| Crystal | Symmetry | System | Functional | Remark | Result | experimental value |
|---|---|---|---|---|---|---|
| Ru(CO)6(BF4)2 | No. 87 | 99Ru nuclear gamma resonance (NGR) spectrum | r2SCAN+rVV10 | - | ruthenium isomer shift referenced to metallic ruthenium -0.01 mm/s; ruthenium nuclear quadrupole coupling e²Qq 0.03 mm/s; electric field gradient Vzz at Ru 0.43 ×10²¹ V/m²; EFG asymmetry (Ru) 0.00 | - |
| C12H14N2O3S | No. 2 | - | r2SCAN+rVV10 shifted to the HSE06 gap | - | long-wavelength refractive index 1.78; electronic contribution to the dielectric constant 3.17; index of refraction n for 589 nm light 1.83; double refraction at long wavelengths 0.340; birefringence at 589 nm 0.393; Vd 20 | - |
| Zr3Ir5 | No. 65 | - | r²SCAN | - | plasma energy 3.95 eV; r.m.s. Fermi speed 4.82 ×10⁵ m/s; ρλ 16.2 ×10⁻¹⁶ Ω m²; lowest free-carrier plasma energy 3.79 eV; maximum plasma energy ħω_p 4.24 eV; product of resistivity and electron mean free path along the most favourable axis 14.0 ×10⁻¹⁶ Ω m² | - |
| Fe(CF3SO3)2·6H2O | No. 2 | - | r2SCAN+U+rVV10 shifted to the HSE06 gap | - | direct-transition absorption onset at α = 1 × 10⁴ cm⁻¹ 7.23 eV; calculated absorption onset energy minus bandgap 2.78 eV; direct-transition absorption onset at α = 10 × 10⁴ cm⁻¹ 8.15 eV; direct absorption coefficient at 589 nm 0.00 per μm; limiting efficiency of a 0.5-micrometre-thick solar cell based on the direct absorption spectrum 0.0 % | - |
| LiScSnF6 | No. 149 | - | r²SCAN | - | electron DOS effective mass 2.7 m₀; effective DOS Nc (T = 300 K) 1.1e+20 cm⁻³; splitting between the lowest and second-lowest conduction bands 0.25 eV; mh 1.8 m₀; hole DOS mass mdh 2.4 m₀; effective valence band density of states (300 K) 9.1e+19 cm⁻³ | - |
| lead thiosilicate | No. 14 | - | r²SCAN | - | E_hull 5 meV/atom; atomisation energy per atom 3.91 eV/atom; theoretical density 5.24 g/cm^3; energy of formation including the spin-orbit interaction -0.679 eV/atom | density = 5.44 g/cm³ (monoclinic, directly measured density) |
| C2H7N | No. 14 | - | r2SCAN+rVV10 | elastically unstable | theoretical density 1.05 g/cm^3 | - |
| film of C2/m Ni3Sn4 (100) on P6_3/mmc Pr (0001) | - | - | r2SCAN+rVV10 | - | work of separation per unit area 2.85 J m⁻²; shortest film–substrate distance 2.54 angstrom; interfacial contact potential 0.846 eV | - |